DFT results

When a Ti₃Pt₅/ZnTe (001) stack is calculated with r2SCAN with HSE06 band edges (remark: this method failed its lab check), the electron barrier is 1.34 eV and the hole barrier is 0.62 eV. When ZnO2 [Pa-3] (+3% biaxial strain in the (001) plane) is calculated with PET-OMat-S (machine-learned potential), the lowest optical phonon at the zone centre (negative if imaginary) is 109.2 cm⁻¹. When dialuminum trisulfide (Al₂S₃) [C2/m, No. 12] is calculated with r2SCAN, the electron density of states mass is 2.0 m_e, the effective density of conduction states at 300 K is 7.3e+19 per cm³, the distance to the next conduction band is 1.51 eV, the hole mass is 0.85 m_e, the hole density of states mass is 3.0 m_e and the effective density of valence states at 300 K is 1.3e+20 per cm³. When Ba4RhI5 [C2/m] is calculated with r2SCAN+rVV10, the calculated least direct gap is 1.40 eV and the calculated band gap with spin-orbit coupling is 1.30 eV. We ran r2SCAN+rVV10 on K₄TlPu₃Se₈ [R3̄m, No. 166] and found that its spin polarisation of current is -34 %. We ran r2SCAN+rVV10 on KPdHCl₆ [P1̄, No. 2] and found that its electrons per atom (filled shells, K 3p) is 6.0, its band centre from the valence band top (filled shells, K 3p) is -11.72 eV, its electrons per atom (filled shells, Pd 4d) is 8.3, its band centre from the valence band top (filled shells, Pd 4d) is -3.73 eV, its electrons per atom (filled shells, H 1s) is 0.5 and its band centre from the valence band top (filled shells, H 1s) is -6.30 eV. We ran HSE06 on BaSrPtZn [R3m] and found that its density of states within about 0.4 eV of the Fermi level is 0.590 states/eV per atom. When SrAg₂SnF₈ [P2/m, No. 10] is calculated with r2SCAN, the mean Bader charge (Ag) is 0.80 e, the mean Bader charge (Sr) is 1.74 e, the mean Bader charge (Sn) is 2.82 e and the mean Bader charge (F) is -0.77 e. We ran r2SCAN on FeGa [P4/mmm, No. 123] and found that its bulk modulus is 142 GPa. When LaSrMg₄ [F4̄3m, No. 216] is calculated with PBEsol, the density of states within about 0.2 eV of the Fermi level is 0.755 states/eV per atom, the shear modulus (Hill average) is 19.74 GPa, the Young's modulus (Hill average) is 49.23 GPa, the elastic constant C11 is 53.36 GPa, the elastic constant C12 is 22.00 GPa and the elastic constant C44 is 23.02 GPa. When PtC₁₀N₂H₁₀Cl₂ [P1̄, No. 2] is calculated with HSE06, the calculated band gap is 3.62 eV. When CaO₆I₂ [C2/c, No. 15] is calculated with MACE-MPA-0 (machine-learned potential), the lowest optical phonon at the zone centre (negative if imaginary) is 33.75 cm⁻¹. When Be2Ge2As3P [C2] is calculated with r2SCAN (remark: signs depend on the cell's orientation), the ions' part of the Pockels coefficient (r61) is -0.36 pm/V, the ions' part of the Pockels coefficient (r12) is -0.35 pm/V, the ions' part of the Pockels coefficient (r41) is 0.08 pm/V, the ions' part of the Pockels coefficient (r63) is 0.21 pm/V, the ions' part of the Pockels coefficient (r43) is 0.16 pm/V and the ions' part of the Pockels coefficient (r52) is 0.21 pm/V. We ran r2SCAN+rVV10 with HSE06 band edges on BiITe on GaS (remark: this method failed a lab check: barrier for holes) and found that its hole barrier from the lower sheet into the upper is -1.043 eV. We ran r2SCAN on Co₂Pt [Pnma, No. 62] and found that its plasma frequency is 5.36 eV, its rms Fermi velocity is 4.29 ×10⁵ m/s, its resistivity times mean free path is 9.76 ×10⁻¹⁶ Ω m², its lowest plasma frequency is 5.00 eV, its highest plasma frequency is 5.77 eV and its resistivity times mean free path along best axis is 8.30 ×10⁻¹⁶ Ω m². We ran MS-B86bl on HgZnSe2 [Cm] (at 2 GPa) and found that its calculated smallest direct gap is 0.225 eV. When BiAlSe₃ [Ama2, No. 40] is calculated with r2SCAN+rVV10 (remark: has imaginary modes), the most imaginary phonon frequency is -11 cm-1, the highest phonon frequency is 426 cm-1 and the highest longitudinal phonon frequency at gamma is 426 cm-1. We ran r2SCAN with HSE06 band edges on an In vacancy in CuAu-ordered In₀.₅Ga₀.₅P [P4̄m2, No. 115] (at the chemical potential limit most favorable to the defect) and found that its formation energy with Fermi level in mid gap is 3.05 eV. We ran r2SCAN on Sc₆PdAs₂Se₃ [C2/m, No. 12] and found that its interband ε2 (3 eV) is 7.8 and its interband ε2 (5 eV) is 9.5. We ran r2SCAN on a single chromium impurity atom in Ti₂AlC MAX phase (remark: it replaces Ti; with a chemical potential of -0.66 eV for the replaced atom) and found that its heat of solution from its element is 0.85 eV. When Cd₇BeS₆Se₂ [P3m1, No. 156] is calculated with PBEsol, the hole mass (harmonic mean over directions) is 0.386 m_e. We ran r2SCAN on LaInPO [R-3m] and found that its bulk modulus is 82 GPa. We ran r2SCAN with HSE06 band edges on a Sn vacancy in TiSnO₄ [Cm, No. 8] (at (0.68, 0, 0.65) on Wyckoff site 2a, growth optimized to form this defect) and found that its formation energy with Fermi level at valence band top (charge +2) is 5.40 eV, its formation energy with Fermi level at valence band top (charge +1) is 5.28 eV, its formation energy with Fermi level at valence band top (charge 0) is 6.44 eV, its formation energy with Fermi level at valence band top (charge -1) is 7.73 eV and its formation energy with Fermi level at valence band top (charge -4) is 11.69 eV. When Mg on In's site in InAl3As4 [P-43m] (in the growth that favours it most) is calculated with r2SCAN with HSE06 band edges, the formation energy with Fermi level in mid gap is 0.21 eV. When platinum(IV) selenide (PtSe₂) [R3̄m, No. 166] (600 K) is calculated with r2SCAN+rVV10, the lattice thermal conductivity (a) is 28 W/(m K), the lattice thermal conductivity (b) is 28 W/(m K) and the lattice thermal conductivity (c) is 0.50 W/(m K). When AgZnIn₂ [Amm2, No. 38] is calculated with PET-OMat-S (machine-learned potential), the lowest optical phonon at the zone centre (negative if imaginary) is 59.09 cm⁻¹. When As vacancy in BaAs2O6 [C2/c] (site 4e at 0 0.69 0.25) is calculated with r2SCAN with HSE06 band edges, the transition level above valence band (+1/0) is 1.83 eV, the transition level below conduction band (+1/0) is 3.17 eV, the transition level above valence band (0/-1) is 2.60 eV, the transition level below conduction band (0/-1) is 2.40 eV, the transition level above valence band (-1/-2) is 2.93 eV and the transition level below conduction band (-1/-2) is 2.07 eV. When Gd₁₂Ta₃PO₂₈ [C2/m, No. 12] is calculated with r2SCAN (remark: the magnetic order is undecided), the magnetic moment is 0.00 μB/atom. We ran HSE06 on Hf₃C₂N [I4/mmm, No. 139] and found that its volume is 12.2 Å³/atom. When GeO [Pca21] is calculated with GW (G0W0 from r2SCAN), the calculated least direct gap is 3.40 eV, the quasiparticle weight at valence top is 0.78, the quasiparticle weight at conduction bottom is 0.80, the calculated band gap with spin-orbit coupling is 3.32 eV and the calculated least direct gap with spin-orbit coupling is 3.39 eV. When CaNi₂Al₅ [Immm, No. 71] is calculated with r2SCAN, the reflectance (450 nm) is 52 %, the reflectance (550 nm) is 53 %, the reflectance (633 nm) is 51 % and the reflectance (650 nm) is 51 %. When cubic SrMn₇O₁₂ is calculated with r2SCAN+U (remark: metallic, and in good metals electrons carry most of the heat), the bulk over shear modulus is 2.40, the longitudinal sound speed is 7.54 km/s, the transverse sound speed is 3.90 km/s, the mean sound speed is 4.37 km/s, the Debye temperature is 599 K and the minimum lattice thermal conductivity is 1.8 W/(m K).